[r²SCAN+rVV10] Na2UO4 (space group No. 10): K0 = 43 GPa
[r²SCAN+rVV10 shifted to the HSE06 gap] RbTmZnTe3 (space group Cmcm): a-axis refractive index at 589 nm = 2.93, nb(589 nm) = 2.63, c-axis refractive index at 589 nm = 2.87
[r²SCAN] CsSc3Th2Se6 (space group No. 164): E_form = -1.8 eV/atom
[r²SCAN+U] PbCoSiO4 (space group No. 173) (remark: the magnetic order is undecided): net spin moment = 0.0 μB/atom